DFT results

[PET-OMAD-S (machine-learned potential)] In3Ni2 (#164): frequency of the lowest Γ-point optical mode (negative values denote imaginary frequencies) = 108.5 cm^-1
[r2SCAN] Ga3InPt4Y2 (#115): ρλ along the worst axis = 22.3 ×10⁻¹⁶ Ω m²
[r²SCAN + spin-orbit coupling] GeF2 (P212121), electrons: (PF/τ)_max (300 K) = 9.9 ×10¹⁰ W/(m K² s), (PF/τ)_max (600 K) = 33 ×10¹⁰ W/(m K² s), (PF/τ)_max (900 K) = 54 ×10¹⁰ W/(m K² s)
[r²SCAN+rVV10] Bi2RhCa (#129): free-carrier plasma energy without interband screening = 5.74 eV, minimum principal-axis bare plasma energy ħω_p,min = 1.72 eV, lowest plasmon energy = 13.95 eV, Q_LSP (−ε′/ε″) at 633 nm = 0.62, solar absorptance α_s (opaque) = 34 %, luminous transmittance of a 10 nm thick film = 35 %